DFT-HSE06 predicts that yttrium dioxymonocyanamide [P3̄m1, No. 164] has a calculated band gap of 5.20 eV.
DFT-r2SCAN predicts that 4H-zinc(II) sulfide [P6₃mc, No. 186] ([0001] axis strained uniaxially by -0.5%) has a calculated band gap of 2.78 eV. When unstrained ZnS (4H, P63mc) is measured, the band gap is 3.85 eV.
DFT (LDA) predicts that Fe₂Se₆Sr [P3̄1m, No. 162] has a calculated band gap of 0.00 eV.
DFT-HSE06 predicts that Cd₂₃PtSe₂₄ [P1̄, No. 2] has a calculated band gap of 1.03 eV.
HISS predicts that L12 trinickel silicide has a calculated band gap of 0.00 eV. Experimentally, Ni3Si (Pm-3m) has a band gap of 0 eV (metallic, no gap).
r²SCAN+rVV10 predicts that S₄W [P4/mcc, No. 124] has a calculated band gap of 0.00 eV.
DFT-HSE06 predicts that xanthoconite silver thioarsenite has a calculated band gap of 2.71 eV. As measured, Ag3AsS3 (R3c) has a band gap of 2.0 eV (approximate).
DFT-HSE06 gives Br₂Ca₂S [Pnma, No. 62] a calculated band gap of 3.65 eV.